{"compound": "GaTi₃C₂", "space_group": "P6₃/mmc, hexagonal", "method": "r²SCAN", "resistivity temperature coefficient α at 300 K [% per K]": 0.41, "electrical resistivity at 77 K [uOhm cm]": 2.4, "lowest 8 nm nanowire resistivity among the three axes at 300 K [uOhm cm]": 25, "current-weighted electron mean free path at 300 K [nm]": 10, "transport relaxation time τ_tr (Drude model, 300 K) [fs]": 20, "carrier thermal conductivity at 300 K according to the Wiedemann–Franz law [W/m·K]": 38}
{"compound": "Cu₄IrRh", "space_group": "P4/mmm, tetragonal", "method": "r²SCAN", "volume per atom [Å³ per atom]": 12.4}
{"compound": "Y6As5F", "space_group": "C2/m", "method": "r²SCAN", "ρλ along the worst axis [×10⁻¹⁶ Ω m²]": 29.3}
{"compound": "NiCr₂", "space_group": "P4₂/mnm, tetragonal", "method": "r²SCAN", "calculated energy band gap [eV]": 0.00}
{"compound": "HfCuBa₂S₅", "space_group": "Cmc2₁, orthorhombic", "method": "r2SCAN+rVV10", "ρλ along the worst axis [×10⁻¹⁶ Ω m²]": 822}
{"compound": "GaPd₅P", "space_group": "P4/mmm, tetragonal", "method": "r²SCAN", "remark": "metallic, and in good metals electrons carry most of the heat", "B/G": 2.67, "speed of sound (longitudinal) [km s⁻¹]": 5.16, "v_t [km s⁻¹]": 2.58, "average sound velocity [km s⁻¹]": 2.90, "T_Debye [K]": 352, "minimum lattice thermal conductivity [W/m·K]": 0.96}
{"compound": "Au₅Ag₂Cu₂", "space_group": "C2/m, monoclinic", "method": "r²SCAN", "imaginary part of the dielectric constant due to interband transitions at 3 eV": 6.6, "imaginary part of the dielectric constant due to interband transitions at 5 eV": 4.4}
{"compound": "Au₄La₂GeSi₃", "space_group": "P4̄m2, tetragonal", "method": "r²SCAN", "La 5d PDOS at E_F (states/eV/La atom)": 0.44, "La 4f PDOS at E_F (states/eV/La atom)": 0.082, "Au 5d PDOS at E_F (states/eV/Au atom)": 0.093, "Ge 4s PDOS at E_F (states/eV/Ge atom)": 0.045, "Ge 4p PDOS at E_F (states/eV/Ge atom)": 0.24, "Si 3p PDOS at E_F (states/eV/Si atom)": 0.28}
{"compound": "SrCaSn2Br8", "space_group": "P2/m", "method": "r2SCAN+rVV10", "5s-projected electron count per Sn site in the occupied bands": 2.0, "occupied Sn 5s band center relative to the valence band maximum [eV]": -4.93, "5p-projected electron count per Sn site in the occupied bands": 1.4, "4p-projected electron count per Br site in the occupied bands": 5.6, "occupied Br 4p band center relative to the valence band maximum [eV]": -2.25}
{"compound": "La2UPuN4", "space_group": "P2/m", "method": "r²SCAN", "modulus of the U atomic spin moment with SO coupling [μ_B]": 0.55, "modulus of the Pu atomic spin moment with SO coupling [μ_B]": 3.99}
{"compound": "C12H16Br2N2Na2O7S2", "space_group": "C2", "method": "r2SCAN+rVV10", "B/G": 1.83, "speed of sound (longitudinal) [km s⁻¹]": 3.38, "v_t [km s⁻¹]": 1.90, "average sound velocity [km s⁻¹]": 2.11, "T_Debye [K]": 283, "minimum lattice thermal conductivity [W/m·K]": 0.81}
{"compound": "Os₂KO₆", "space_group": "P1̄, triclinic", "method": "r²SCAN", "largest local moment [μ_B]": 0.40, "magnetization [T]": 0.00, "abs(P(E_F)) [%]": 0.00, "E(lowest non-FM order) − E(FM) [meV per magnetic atom]": -7}